DFT results

According to r²SCAN+rVV10 with HSE06 band edges, H in an interstitial position in Ge$_3$Sb$_2$O$_9$ (space group P6$_3$/m) has a charge-state transition level (+/-) referenced to the VBM of 2.72 eV and a charge-state transition level (+/-) under the CBM of 1.76 eV.
At the r²SCAN+rVV10 level, Bi$_2$Se$_3$O$_{10}$ (space group C2/c) shows a modulus of rigidity (G) of 24 GPa and a Young's modulus (Y) of 62 GPa.
At the r²SCAN+rVV10 level, the (100) surface of TiOS (space group I4/m) shows a γ$_{surf}$ of 0.48 J/m2.
According to SevenNet-0 (machine-learned potential), AlCoRhMn (space group F$\bar{4}$3m) has a G$_{VRH}$ of 52.80 GPa, a Hill Young's modulus E$_H$ of 145.8 GPa, an elastic stiffness c11 of 242.8 GPa, an elastic stiffness c12 of 185.7 GPa, an elastic stiffness c44 of 79.58 GPa and a Poisson's ratio (Hill) of 0.381.
According to PBEsol+SOC, cubic BiAuCa has a high-energy cut-off of the phonon spectrum of 24 meV.
According to r²SCAN+rVV10, C$_{22}$H$_{24}$CdCl$_2$N$_8$O$_2$S$_2$ (space group P$\bar{1}$) has a formation energy per atom of -0.11 eV per atom.
According to AMSET without the carriers' screening of phonons (r²SCAN's bands fitted to HSE06's, with spin-orbit coupling), CdMgTe$_2$ (space group P$\bar{4}$m2) has a μ$_e$ (AMSET, 900 K) of 67 cm2/V·s, a maximum n-type power factor at 900 K (AMSET) of 4.6 μW/(cm K²), a Seebeck coefficient calculated with AMSET at 900 K and an electron concentration of 10¹⁹ cm⁻³ of -215 uV/K, a peak dimensionless figure of merit for electron carriers at 900 K with an assumed phonon thermal conductivity κ$_{ph}$ of 0.33, a second-best-axis μ$_n$ at 900 K computed with AMSET of 69 cm2/V·s and an inverse electron lifetime due to polar phonons in the impurity-free crystal at 900 K of 136.3 per ps.
According to r²SCAN with HSE06 band edges, Mg on Er's site in KErO2 (space group R-3m) (remark: 4f levels left out) has an acceptor ionization energy (0/-) of 1.22 eV and a charge-state transition level (0/-) under the CBM of 4.42 eV.
At the DFT (r2SCAN) level, Gd$_2$SrO$_4$ (space group Fd$\bar{3}$m) (temperature: 600 K) shows a frequency at 50% cumulative lattice thermal conductivity for 100 nm grains of 57 1/cm and a frequency at 90% cumulative lattice thermal conductivity for 100 nm grains of 147 1/cm.
At the DFT (r2SCAN) level, Al$_{10}$PtBa$_3$O$_{20}$ (space group C2/m) (remark: without LO-TO splitting) shows a highest phonon wavenumber at q = 0 (without LO–TO splitting) of 939 1/cm.
At the r²SCAN+rVV10 level, the niobium monoxide (100) [Pm$\bar{3}$m]/tantalum hemicarbide (01$\bar{1}$1) [P$\bar{3}$m1] interface shows an interfacial work of separation of 4.35 J/m2, a minimum distance across the interface d$_{min}$ of 2.20 Å and a contact potential difference Φ(NbO) − Φ(Ta$_2$C) of -1.56 eV.
According to DFT (r2SCAN), CrTi (space group P2$_1$/m) has a titanium 3d density of states at the Fermi energy per eV per titanium atom of 0.63 and a chromium 3d density of states at the Fermi energy per eV per chromium atom of 0.48.